compound, space group, case, method, remark, result
Au2HgScSi2, "P-6m2, hexagonal", "biaxial ε∥ = +3%, (0001) plane", GGA-PBEsol, -, minimum optical phonon frequency ω_min at the Γ point (imaginary modes negative) 61.48 cm-1
Pd2RuTa, "P4/mmm, tetragonal", 99Ru Mössbauer spectrum, r²SCAN, -, Ru isomer shift relative to Ru metal -0.19 mm/s; eQV_zz(Ru) -0.40 mm/s; Vzz(Ru) -5.17 ×10²¹ V/m²; ηQ(Ru) 0.00
CaNi9Rh3Ge2As5, Pm, interstitial He, r²SCAN, in a cell of 40 atoms, He binding energy (one added atom) -0.41 eV; volume occupied by a single inserted He atom 2.3 Å^3
Cs3H5Pt, "P4/mbm, tetragonal", -, r2SCAN shifted to the HSE06 gap, -, optical absorption edge at 1 μm⁻¹ (direct transitions only) 3.99 eV; theoretical absorption threshold measured from the band-gap energy 0.94 eV; optical absorption edge at 10 μm⁻¹ (direct transitions only) 4.14 eV; α_direct at λ = 589 nm 0.00 per μm; η_max of an ideal 0.5 μm thick solar cell (direct transitions only) 0.3 %
B2FeTa2, "P4/mbm, tetragonal", "boron-site phosphorus, 1 in every 12 substituted", SevenNet-l3i5 (machine-learned potential), doubtful: it relaxed to a cell whose proportions differ from the given one's by over 8%, substitution energy 0.32 eV
Pd3PtSn, "Pnma, orthorhombic", -, r²SCAN, -, Re(ε) at 633 nm -9.7; Im(ε) at 633 nm 24
ZrV4W, F-43m, at 6 GPa, r²SCAN, -, a 7.072 Å; crystallographic density Dx 8.994 g/cm^3; average nearest-neighbour interatomic distance 2.641 Å; shortest V–neighbor distance in the first coordination shell 2.496 Å; maximum first-shell bond length around vanadium 2.504 Å; volumetric change -2.891 %
Br9RbTi2, "P2/c, monoclinic", "titanium-site vanadium, at the chemical potentials of the host's decomposition phases", r2SCAN+rVV10 with HSE06 band edges, -, E_form (EF at midgap) 1.20 eV
CuGa5Y, "P4/mmm, tetragonal", -, r2SCAN-L, -, "near-Fermi-level density of states (DOS, window half-width ≈ 0.2 eV) 0.384 states/eV per atom"
CoIn2O4, Fd-3m, at 600 K, r2SCAN+U, -, lattice thermal conductivity 10 W/m-K; κL (isotopically pure) 10 W/m-K; phonon thermal conductivity for a grain size of 100 nm 5.3 W/m-K; lattice component of thermal diffusivity 3.3 mm²/s; isochoric heat capacity Cv 3.05 MJ/(m³ K); heat-capacity-weighted anharmonic linewidth (% of frequency) 3.1
AgGaZn2(110) surface, "P4/mmm, tetragonal", 9.6 Å thick, HSE06, doubtful: it includes the strain energy of another functional's geometry, surface energy per unit area 0.38 J/m²
C2SnTeTi4, "P-6m2, hexagonal", -, r²SCAN, -, formation enthalpy -0.79 eV per atom